DFT results

[PBEsol] Cd4SSeTe2 [R3m]: volume of the unit cell (hexagonal axes) = 725.2 Å³, number of formula units Z = 3, volume per atom = 30.22 Å³
[GFN1-xTB (tight binding)] Si7C6Ge [R3m]: volume of the unit cell (hexagonal axes) = 550.2 Å³, number of atoms in the cell = 42
[LDA] UPt3 [P63/mmc]: volume of the unit cell = 135.5 Å³, number of atoms in the cell = 8, volume per atom = 16.94 Å³
[r2SCAN] Ta6NbW3 [P21/m]: volume of the unit cell = 345.8 Å³, number of formula units Z = 2
[r2SCAN+rVV10] zinc blende GeSi [F-43m]: volume of the unit cell = 169.3 Å³, number of formula units Z = 4
[r2SCAN+rVV10] Pb4Bi2S7 (lead bismuth sulfide) [R-3m]: volume of the unit cell (hexagonal axes) = 1019 Å³, number of atoms in the cell = 39, volume per atom = 26.13 Å³
[r2SCAN+rVV10] SrGaBrCl2 [P21/m]: volume of the unit cell = 325.2 Å³, number of formula units Z = 2
[r2SCAN] Hf3Ta2C5 [Immm]: volume of the unit cell (20 atoms) = 237.2 Å³, volume per atom = 11.86 Å³
[PBEsol] Pb2HfZrO6 (lead hafnium zirconium oxide) [Imm2]: volume of the unit cell = 302.9 Å³, number of formula units Z = 2
[r2SCAN] beryllium polonide (BePo) [P63mc]: volume of the unit cell (Z = 2) = 101.1 Å³, volume per atom = 25.28 Å³
[r2SCAN] barium chromate (BaCrO4) [I41/amd]: volume of the unit cell (Z = 4) = 426.3 Å³, volume per atom = 17.76 Å³
[PBEsol] SrAu2As2 (strontium gold arsenide) [I4/mmm]: volume of the unit cell (10 atoms) = 215.4 Å³
[r2SCAN+U] SrCuCdF7 (strontium copper cadmium fluoride) [P21/c]: volume of the unit cell (Z = 4) = 514.0 Å³
[PBEsol] Au-Cu-Sn compound AuCuSn2 [Imm2]: volume of the unit cell (Z = 4) = 327.2 Å³
[r2SCAN] Y2W2Ge2C [C2/m]: volume of the unit cell (14 atoms) = 253.5 Å³
[SCC-DFTB (tight binding)] hcp silver: volume of the unit cell = 38.59 Å³, number of atoms in the cell = 2